Computed values

compound; symmetry; system; theory; average volume per atom [Å³/atom]
Au₂Sn₂Si₃P₆; I4̄2m; -; r²SCAN+rVV10; 20
SiPtO₄; I4₁md; -; DFT-LDA; 9
HfGeSe₄; I4₁/a; -; DFT (PBEsol); 22
IrZn4; Im-3m; -; r2SCAN meta-GGA; 19
LaNb(PO₄)₂(SO₄); Cc; -; r2SCAN meta-GGA; 16
CsScTa₂S₆; P6₃/mcm; -; r2SCAN meta-GGA; 28
CuI₃; P1̄; -; r²SCAN+rVV10; 34
BaSrZrTaO₆; I4̄m2; -; r²SCAN+D3(BJ)-ATM; 14
Pb₅CdSe₃S₃; P4/mmm; -; SOGGA; 26
RbLaCdS₃; Cmcm; -; r²SCAN+rVV10; 29
TiW2CrN4; P3m1; P3m1 order with 14% unlike pairs; r2SCAN meta-GGA; 10
Pd₃Pt₂Ag; P4/mmm; -; r2SCAN meta-GGA; 15
Sr₂GeTe₄; P2₁/m; -; r²SCAN+rVV10; 35
Y2CI2; P-3m1; -; rev-vdW-DF2; 27
Ni2PdPt; Cmmm; -; r2SCAN meta-GGA; 13
Sc3InAl2N6; P-3m1; -; PET-OMAD-S (machine-learned potential); 10